r2SCAN run on AgGa3P2Se2 (space group P-4m2, no. 115) finished: unit cell volume = 179.8 Å³, number of atoms in the cell = 8
r2SCAN run on Mg2GeTiO6 (space group Cc, no. 9) finished: conventional cell volume = 481.9 Å³, number of atoms in the cell = 40